First-principles data

cubic Mg4TeS3 (space group #215) by DFT (PBEsol) => volume 24.9 Å³ per atom
monoclinic Mg8IrPt2 intermetallic (space group #12) by DFT (r2SCAN) => states at the Fermi level per eV per atom of its element (Ir 5d) 0.40, states at the Fermi level per eV per atom of its element (Pt 5d) 0.13
cubic Li2O (lithium oxide) (space group #225), -1% [001] uniaxial strain by WC => energy relative to the unstrained cell 0.556 meV/atom, uniaxial stress, positive in tension -1.956 GPa
K3HgZn2F9 (space group P-3m1) by DFT (r2SCAN) => calculated least direct gap 3.08 eV, calculated band gap with spin-orbit coupling 2.66 eV
tetragonal KNbMoO6 (potassium niobium molybdenum oxide) (space group #100) by DFT (PBEsol) => formation energy -2.31 eV per atom
rhombohedral RhTe6I3 (space group #167), fluorine substitutional on iodine (F_I), chemical potentials set by the host's decomposition products by r²SCAN+rVV10 with HSE06 band edges => formation energy with Fermi level at valence band top (charge +2) 0.98 eV, formation energy with Fermi level at valence band top (charge 0) 0.64 eV, formation energy with Fermi level at valence band top (charge -1) 2.44 eV, formation energy with Fermi level at valence band top (charge -2) 3.46 eV
orthorhombic SrCa3Ge2 (strontium calcium germanide) (space group #26), lanthanum substitutional on calcium (La_Ca), 2b lattice site, (x, y, z) = (0.5, 0.43, 0.04), growth limit where this defect forms most easily by r²SCAN with HSE06 band edges => formation energy with Fermi level at valence band top (charge +1) -0.43 eV, formation energy with Fermi level at valence band top (charge -1) 1.39 eV
tetragonal Sc2CoGaC (scandium cobalt gallium carbide) (space group #123) by DFT (r2SCAN) => log moment slope with log volume 1.27, hydrostatic bulk modulus 119 GPa
rhombohedral Cs3K2AgSb2 (cesium potassium silver antimonide) (space group #166), ε_biax = -4.5% in the (0001) plane by hybrid DFT (HSE06) => lowest optical phonon at the zone centre (negative if imaginary) 41.82 cm⁻¹
CuZn/β-Ga2O3(100) Schottky junction by r²SCAN with HSE06 band edges (remark: this method failed its lab check) => electron barrier 0.71 eV, hole barrier 3.47 eV
rhombohedral AlNpO3 (aluminum neptunium oxide) (space group #167) by r²SCAN+U => mean Bader charge (Al) 2.60 e, mean Bader charge (Np) 2.15 e, mean Bader charge (O) -1.58 e
tetragonal ZrNiAg intermetallic (space group #129) by DFT (r2SCAN) => absorption of a small sphere in water (400 to 700 nm) 10 μm²/μm³, absorption of a small sphere in water (700 to 1350 nm) 4.5 μm²/μm³